{"compound": "ordered Mg0.6Hg0.4Se", "space_group": "#119", "method": "HSE06+SOC", "thermoelectric power of the undoped crystal at 900 K [uV/K]": -527}
{"compound": "AgSe2Tb", "space_group": "#109", "method": "HSE06", "Sa (undoped, 900 K) [uV/K]": 135, "Sc (undoped, 900 K) [uV/K]": -845}
{"compound": "FeGeS", "space_group": "#14", "method": "r2SCAN+SOC", "remark": "The undoped crystal's own electrons and holes change the coefficient by 10 μV/K or more up to 10¹⁹ per cm³ at 600 K and up to 10²⁰ at 900 K, and the second set's often at heavier doping and lower temperature too. Those values, of which some even have their sign reversed, hang on the gap, and on giving electrons and holes the same relaxation time. r2SCAN usually makes a gap too narrow", "thermoelectric power of the undoped crystal at 300 K [uV/K]": -320, "thermoelectric power of the undoped crystal at 600 K [uV/K]": -208, "thermoelectric power of the undoped crystal at 900 K [uV/K]": -152}
{"compound": "AsInSe3", "space_group": "#36", "method": "r2SCAN+SOC", "remark": "The undoped crystal's own electrons and holes change the coefficient by 10 μV/K or more up to 10¹⁸ per cm³ at 900 K, and the second set's often at heavier doping and lower temperature too. Those values hang on the gap, and on giving electrons and holes the same relaxation time. r2SCAN usually makes a gap too narrow. HSE06 gives these bands a gap of 1.12 eV", "Sa (undoped, 600 K) [uV/K]": -280, "Sa (undoped, 900 K) [uV/K]": -199, "intrinsic Seebeck coefficient along the b axis at 600 K [uV/K]": -645, "intrinsic Seebeck coefficient along the b axis at 900 K [uV/K]": -426, "Sc (undoped, 600 K) [uV/K]": -14, "Sc (undoped, 900 K) [uV/K]": -98}
{"compound": "Ca2Bi", "space_group": "I4/mmm", "method": "HSE06+SOC", "Sa (undoped, 300 K) [uV/K]": -292, "Sa (undoped, 600 K) [uV/K]": -250, "Sa (undoped, 900 K) [uV/K]": -216, "Sc (undoped, 300 K) [uV/K]": 309, "Sc (undoped, 600 K) [uV/K]": 185, "Sc (undoped, 900 K) [uV/K]": 80}
{"compound": "Nb3O6Ti", "space_group": "#148", "method": "HSE06+SOC", "thermoelectric power of the undoped crystal at 900 K [uV/K]": 183}
{"compound": "CaCuN", "space_group": "P42/mmc", "method": "r2SCAN+SOC", "remark": "The undoped crystal's own electrons and holes change the coefficient by 10 μV/K or more up to 10¹⁹ per cm³ at 600 K and up to 10²⁰ at 900 K, and the second set's often at heavier doping and lower temperature too. Those values, of which some even have their sign reversed, hang on the gap, and on giving electrons and holes the same relaxation time. r2SCAN usually makes a gap too narrow. HSE06 gives these bands a gap of 1.36 eV", "Sa (undoped, 300 K) [uV/K]": -501, "Sa (undoped, 600 K) [uV/K]": -265, "Sa (undoped, 900 K) [uV/K]": -178, "Sc (undoped, 300 K) [uV/K]": -744, "Sc (undoped, 600 K) [uV/K]": -412, "Sc (undoped, 900 K) [uV/K]": -319}
{"compound": "Ba3C3IrN3", "space_group": "#176", "method": "HSE06+SOC", "thermoelectric power of the undoped crystal at 600 K [uV/K]": -482, "thermoelectric power of the undoped crystal at 900 K [uV/K]": -348}
{"compound": "Cu2HgSe4Si", "space_group": "#121", "method": "r2SCAN+SOC", "remark": "The undoped crystal's own electrons and holes change the coefficient by 10 μV/K or more up to 10¹⁸ per cm³ at 300 K, up to 10¹⁹ at 600 K and up to 10²⁰ at 900 K, and the second set's often at heavier doping and lower temperature too. Those values, of which some even have their sign reversed, hang on the gap, and on giving electrons and holes the same relaxation time. r2SCAN usually makes a gap too narrow. HSE06 gives these bands a gap of 0.88 eV", "Sa (undoped, 300 K) [uV/K]": -266, "Sa (undoped, 600 K) [uV/K]": -135, "Sa (undoped, 900 K) [uV/K]": -121, "Sc (undoped, 300 K) [uV/K]": -257, "Sc (undoped, 600 K) [uV/K]": -118, "Sc (undoped, 900 K) [uV/K]": -75}
{"compound": "BaMg5Si3", "space_group": "#63", "method": "r2SCAN+SOC", "remark": "The undoped crystal's own electrons and holes change the coefficient by 10 μV/K or more up to 10¹⁹ per cm³ at 300 K, up to 10²⁰ at 600 K and up to 10²⁰ at 900 K, and the second set's often at heavier doping and lower temperature too. Those values, of which some even have their sign reversed, hang on the overlap, and on giving electrons and holes the same relaxation time. r2SCAN can close a real gap. HSE06 gives these bands a gap of 0.07 eV", "Sa (undoped, 300 K) [uV/K]": -142, "Sa (undoped, 600 K) [uV/K]": -119, "Sa (undoped, 900 K) [uV/K]": -104, "intrinsic Seebeck coefficient along the b axis at 300 K [uV/K]": 107, "intrinsic Seebeck coefficient along the b axis at 600 K [uV/K]": 94, "intrinsic Seebeck coefficient along the b axis at 900 K [uV/K]": 82}
{"compound": "CaCd2P2", "space_group": "#164", "method": "HSE06+SOC", "thermoelectric power of the undoped crystal at 900 K [uV/K]": -411}
{"compound": "AgCuHgS4Sn", "space_group": "#82", "method": "HSE06+SOC", "thermoelectric power of the undoped crystal at 600 K [uV/K]": -415, "thermoelectric power of the undoped crystal at 900 K [uV/K]": -259}
{"compound": "orthorhombic PdS2", "space_group": "Pbca", "method": "r2SCAN+SOC", "remark": "The undoped crystal's own electrons and holes change the coefficient by 10 μV/K or more up to 10¹⁹ per cm³ at 300 K, up to 10²⁰ at 600 K and up to 10²⁰ at 900 K, and the second set's often at heavier doping and lower temperature too. Those values, of which some even have their sign reversed, hang on the gap, and on giving electrons and holes the same relaxation time. r2SCAN usually makes a gap too narrow. HSE06 gives these bands a gap of 0.86 eV", "Sc (undoped, 300 K) [uV/K]": 227, "Sc (undoped, 600 K) [uV/K]": 200, "Sc (undoped, 900 K) [uV/K]": 189}
{"compound": "TbAgPb", "space_group": "P63mc", "method": "r2SCAN+SOC", "remark": "The undoped crystal's own electrons and holes change the coefficient by 10 μV/K or more up to 10²⁰ per cm³ at 300 K, up to 10²⁰ at 600 K and up to 10²¹ at 900 K, and the second set's often at heavier doping and lower temperature too. Those values, of which some even have their sign reversed, hang on the overlap, and on giving electrons and holes the same relaxation time. r2SCAN can close a real gap. In the DFT code and without spin-orbit coupling, HSE06 gives these bands no gap", "thermoelectric power of the undoped crystal at 300 K [uV/K]": -16, "thermoelectric power of the undoped crystal at 600 K [uV/K]": -28, "thermoelectric power of the undoped crystal at 900 K [uV/K]": -33}
{"compound": "C5H5N2NaO4", "space_group": "P-1", "method": "r2SCAN+SOC", "thermoelectric power of the undoped crystal at 900 K [uV/K]": 207}
{"compound": "MgCd3Te4", "space_group": "Amm2", "method": "r2SCAN+SOC", "Sa (undoped, 900 K) [uV/K]": -480, "intrinsic Seebeck coefficient along the b axis at 900 K [uV/K]": -510, "Sc (undoped, 900 K) [uV/K]": -491}
{"compound": "CuLaSTe", "space_group": "#14", "method": "HSE06+SOC", "intrinsic thermopower along the most conductive direction at 600 K [uV/K]": -351, "intrinsic thermopower along the most conductive direction at 900 K [uV/K]": -248, "intrinsic thermopower along the second most conductive direction at 600 K [uV/K]": 42, "intrinsic thermopower along the second most conductive direction at 900 K [uV/K]": 1, "thermopower S at 600 K (undoped, direction of third-highest electrical conductivity) [uV/K]": 404, "thermopower S at 900 K (undoped, direction of third-highest electrical conductivity) [uV/K]": 289}
{"compound": "B2Rh2Sr", "space_group": "#70", "method": "r2SCAN+SOC", "remark": "The undoped crystal's own electrons and holes change the coefficient by 10 μV/K or more up to 10²¹ per cm³ at 300 K, up to 10²¹ at 600 K and up to 10²¹ at 900 K, and the second set's often at heavier doping and lower temperature too. Those values hang on the overlap, and on giving electrons and holes the same relaxation time. r2SCAN can close a real gap. HSE06 gives these bands no gap", "Sa (undoped, 300 K) [uV/K]": -6, "Sa (undoped, 600 K) [uV/K]": -18, "Sa (undoped, 900 K) [uV/K]": -33, "intrinsic Seebeck coefficient along the b axis at 300 K [uV/K]": 21, "intrinsic Seebeck coefficient along the b axis at 600 K [uV/K]": 39, "intrinsic Seebeck coefficient along the b axis at 900 K [uV/K]": 49}
{"compound": "Bi2Ge2S5", "space_group": "#164", "method": "HSE06+SOC", "Sa (undoped, 300 K) [uV/K]": -284, "Sa (undoped, 600 K) [uV/K]": -81, "Sc (undoped, 300 K) [uV/K]": 825, "Sc (undoped, 600 K) [uV/K]": 595, "Sc (undoped, 900 K) [uV/K]": 468}
{"compound": "digallium pentatelluride", "space_group": "#87", "method": "r2SCAN+SOC", "remark": "The undoped crystal's own electrons and holes change the coefficient by 10 μV/K or more up to 10¹⁸ per cm³ at 900 K, and the second set's often at heavier doping and lower temperature too. Those values hang on the gap, and on giving electrons and holes the same relaxation time. r2SCAN usually makes a gap too narrow. HSE06 gives these bands a gap of 1.44 eV", "Sa (undoped, 600 K) [uV/K]": -51, "Sa (undoped, 900 K) [uV/K]": -7, "Sc (undoped, 600 K) [uV/K]": -918, "Sc (undoped, 900 K) [uV/K]": -638}
{"compound": "GaNO2Zn2", "space_group": "#36", "method": "r2SCAN+SOC", "thermoelectric power of the undoped crystal at 900 K [uV/K]": -737}
{"compound": "Ca3InP3", "space_group": "#62", "method": "r2SCAN+SOC", "thermoelectric power of the undoped crystal at 600 K [uV/K]": -397, "thermoelectric power of the undoped crystal at 900 K [uV/K]": -358}
{"compound": "Se3SiTl2", "space_group": "#2", "method": "HSE06+SOC", "thermoelectric power of the undoped crystal at 900 K [uV/K]": -96}
{"compound": "AsIn3Se3", "space_group": "#8", "method": "r2SCAN+SOC", "remark": "The undoped crystal's own electrons and holes change the coefficient by 10 μV/K or more up to 10¹⁸ per cm³ at 600 K and up to 10¹⁹ at 900 K, and the second set's often at heavier doping and lower temperature too. Those values, of which some even have their sign reversed, hang on the gap, and on giving electrons and holes the same relaxation time. r2SCAN usually makes a gap too narrow. HSE06 gives these bands a gap of 0.91 eV", "intrinsic thermopower along the most conductive direction at 300 K [uV/K]": -363, "intrinsic thermopower along the most conductive direction at 600 K [uV/K]": -149, "intrinsic thermopower along the most conductive direction at 900 K [uV/K]": -89, "intrinsic thermopower along the second most conductive direction at 300 K [uV/K]": -738, "intrinsic thermopower along the second most conductive direction at 600 K [uV/K]": -385, "intrinsic thermopower along the second most conductive direction at 900 K [uV/K]": -279}